{"compound": "NaAlTi3O8", "space_group": "Cm, No. 8", "method": "r²SCAN", "total spin moment [μB/formula unit]": 0.00}